Simulation summary

| Compound | Space group | Theory | Result |
|---|---|---|---|
| ThOS | P4/nmm, No. 129 | DFT (PBEsol) | unit cell volume (Z = 2) 103.7 Å³; volume per atom 17.29 Å³ |
| SmAgTe₂ | P-3m1, No. 164 | HSEsol | volume of the conventional unit cell (4 atoms) 114.4 Å³ |
| hexagonal Ni₃N | - | MACE-MPA-0 (machine-learned potential) | cell volume (8 atoms) 76.70 Å³ |
| GaNbO4 | F-43m | WC | volume of the unit cell (Z = 4) 611.2 Å³ |
| orthorhombic PdSe₂ | Pbca, No. 61 | r²SCANh | unit-cell volume 279.2 Å³; number of formula units Z 4 |
| In6N2P2SbAs | P1 | MACE-MPA-0 (machine-learned potential) | unit-cell volume (Z = 1) 286.7 Å³; volume per atom 23.89 Å³ |
| SnGeS₄ | Pban, No. 50 | r²SCAN+rVV10 | cell volume 289.0 Å³; number of formula units Z 2; volume per atom 24.08 Å³ |
| TiIrRuCu | Pmmm | DFT (r2SCAN) | unit cell volume 54.17 Å³; number of atoms in the cell 4 |
| Mo₂Rh₂Cu | I4mm, No. 107 | DFT (r2SCAN) | volume of the conventional unit cell (Z = 2) 139.8 Å³ |
| NbRh | Pmma, No. 51 | DFT (PBEsol) | unit cell volume 61.60 Å³; number of formula units Z 2 |
| NiWSiO₆ | P1, No. 1 | r²SCAN+U | unit-cell volume 828.7 Å³; number of formula units Z 8 |
| LaAgO | P4/nmm, No. 129 | DFT (r2SCAN) | unit cell volume 128.2 Å³; number of atoms in the cell 6; volume per atom 21.37 Å³ |
| FeScTeO6 | P42nm | r²SCAN+U | cell volume (18 atoms) 203.8 Å³ |
| SrAl₂Si₃S₁₀ | P4/mcc, No. 124 | DFT (r2SCAN) | unit-cell volume (64 atoms) 1650 Å³; volume per atom 25.78 Å³ |
| Pt₇Au | Fm-3m, No. 225 | DFT (PBEsol) | unit cell volume (Z = 4) 488.1 Å³ |
| MgHfTiO₅ | Amm2, No. 38 | MACE-MPA-0+D3(BJ) (machine-learned potential) | unit cell volume 396.8 Å³; number of formula units Z 4 |
| Al₈NP₇ | P-4m2, No. 115 | PET-OMat-S (machine-learned potential) | unit cell volume (16 atoms) 307.6 Å³ |
| D019 Ti3In | P63/mmc | DFT (PBEsol) | cell volume V (Z = 2) 139.7 Å³ |
| Ti4GeC3 | R-3m | DFT (r2SCAN) | unit cell volume (hexagonal axes) 283.0 Å³; number of formula units Z 3 |
| Pb₄CdS₂Se₃ | R-3m, No. 166 | HSE12s+SOC | volume of the unit cell (hexagonal axes, Z = 3) 800.1 Å³ |
| Ag₂Al | Immm, No. 71 | DFT (r2SCAN) | conventional cell volume (Z = 2) 98.24 Å³; volume per atom 16.37 Å³ |
| Ru₂CrSi | Fm-3m, No. 225 | DFT (LDA) | volume of the unit cell (16 atoms) 196.2 Å³ |
| Al₃NPAs | P3m1, No. 156 | DFT (PBE) | unit cell volume (6 atoms) 107.9 Å³; volume per atom 17.99 Å³ |
| RhAu₂Zn₃ | P4/mmm, No. 123 | DFT (r2SCAN) | unit cell volume 88.98 Å³; number of formula units Z 1; volume per atom 14.83 Å³ |
| Ga6As | R-3m | DFT (r2SCAN) | cell volume (hexagonal axes, 42 atoms) 963.1 Å³ |
| Hf₂Hg | I4/mmm, No. 139 | AM05 | unit cell volume 123.3 Å³; number of atoms in the cell 6 |
| Nb₃W₅ | C2, No. 5 | SevenNet-l3i5 (machine-learned potential) | unit-cell volume (Z = 2) 268.3 Å³; volume per atom 16.77 Å³ |
| Zr2NiRh5B | I4mm | DFT (r2SCAN) | cell volume V (18 atoms) 251.5 Å³ |
| HfTiSi | Fmmm, No. 69 | PET-OMat-S (machine-learned potential) | volume of the unit cell 414.4 Å³; number of atoms in the cell 24 |
| MnCoFe₆ | Pmm2, No. 25 | CHGNet 0.3.0 (machine-learned potential) | unit cell volume (Z = 1) 83.45 Å³; volume per atom 10.43 Å³ |
| NaOsO₃ | Pnma, No. 62 | revPBE+D3 | unit-cell volume (Z = 4) 218.2 Å³ |
| K2TaNbO6 | Fm-3m | LAK | unit-cell volume 518.8 Å³; number of atoms in the cell 40 |